At the DFT (r2SCAN) level, Co₉B₂Ge₄ [I4̄2m] shows a cell volume (30 atoms) of 320.6 Å³ and a volume per atom of 10.69 Å³.
At the DFT (r2SCAN) level, Mo₂PtN [P6₃/mmc] shows a cell volume of 101.7 Å³ and a number of atoms in the cell of 8.
At the r2SCAN+D3(BJ) level, MgSn5O6 [P4mm] shows a cell volume of 207.5 Å³ and a number of formula units Z of 1.
According to r2SCAN+SOC, Tl₂PdHgBr₆ [C2/m] has a cell volume of 664.7 Å³ and a number of formula units Z of 2.
According to optB86b-vdW, Ag₃BiCl₆ [R3̄] has a cell volume (hexagonal axes, Z = 3) of 771.0 Å³.
According to DFT (PBEsol), W3AlC2 [P63/mmc] has a cell volume (12 atoms) of 147.9 Å³.
According to PBE+D3(BJ), Sb₂Te₃ [R3̄m] has a cell volume (hexagonal axes, 15 atoms) of 472.7 Å³.
According to r2SCAN+D3(BJ), ScAsS₄ [P1̄] has a cell volume of 271.2 Å³ and a number of atoms in the cell of 12.
At the DFT (r2SCAN) level, LiIrB [Fddd] shows a cell volume of 588.0 Å³ and a number of formula units Z of 16.
At the BLYP level, Ti₂TaMoCu₂ [P4mm] shows a cell volume of 95.27 Å³ and a number of atoms in the cell of 6.
According to r2SCAN+rVV10, GaAsSe [Pnma] has a cell volume (12 atoms) of 295.6 Å³.
According to PET-OMAD-S (machine-learned potential), Sn₆Ge₃Si₅ [R3m] has a cell volume (hexagonal axes) of 1110 Å³, a number of formula units Z of 3 and a volume per atom of 26.43 Å³.
According to DFT (PBE), GeSiO4 [C2221] has a cell volume of 367.3 Å³ and a number of formula units Z of 4.
At the DFT (r2SCAN) level, HgSc₄As₄Se [R3m] shows a cell volume (hexagonal axes, 30 atoms) of 857.7 Å³.
According to DFT (PBE), HoAuGe [P6₃mc] has a cell volume (6 atoms) of 125.7 Å³.
According to PET-OMat-S (machine-learned potential), Na2LiScCl6 [Fm-3m] has a cell volume of 991.4 Å³, a number of formula units Z of 4 and a volume per atom of 24.79 Å³.